Computed values

NiZnSb (space group F-43m), (100) surface, no spin by DFT (r2SCAN) → work function φ 4.33 eV
(110)-oriented Nb2VMo surface (space group F-43m, No. 216), 4.5 Å thick layer by DFT (r2SCAN) → work function φ 4.42 eV
(10-10)-oriented Mn5FeGe3 surface (space group P63/mcm, No. 193) by DFT (r2SCAN) → work function φ 4.39 eV
Zr2CuGeSi3 (space group Cmcm), (111) surface by DFT (r2SCAN) → work function φ 4.19 eV
(001)-oriented U2PtC2 surface (space group I4/mmm, No. 139), terminated by Pt over U by DFT (r2SCAN) → work function φ 4.48 eV
(001)-oriented PrNi2Ge2 surface (space group I4/mmm, No. 139), terminated by Ge over 2 Ni by DFT (r2SCAN) → work function φ 4.68 eV
(0001)-oriented hexagonal Ni2P surface, terminated by Ni3P over Ni3P2 by DFT (r2SCAN) → work function φ 4.73 eV
(001)-oriented Sc6CN2 surface (space group C2/m, No. 12), terminated by N over Sc, Sc and N by DFT (r2SCAN) → work function φ 3.75 eV
(110)-oriented β-Mn-type Mo3Al2C surface, terminated by 2 Mo over 2 Al by DFT (r2SCAN) → work function φ 4.35 eV
(11-20)-oriented ZrFeSb surface (space group P63mc, No. 186), 6.5 Å thick layer by DFT (r2SCAN) (remark: doubtful) → work function φ 3.99 eV
Sr3Pd2P3 (space group Cmcm), (130) surface by DFT (r2SCAN) → work function φ 3.12 eV
(001)-oriented SrCo5P3 surface (space group Cmcm, No. 63) by DFT (r2SCAN) → work function φ 2.55 eV